monoclinic gallium sesquioxide, point defect S_{O}, 4i site at (0.16, 0, 0.61) by HSE06 (remark: further charges may be stable) -> (2+/0) transition level above the valence band 1.56 eV, (2+/0) transition level below the conduction band 2.65 eV
α-AgSbS2 in C2/c, S vacancy, site 8f at 0.14 0.15 0.7 by DD-RSH-CAM (remark: further charges may be stable) -> (2+/0) transition level above the valence band 0.86 eV, (2+/0) transition level below the conduction band 1.46 eV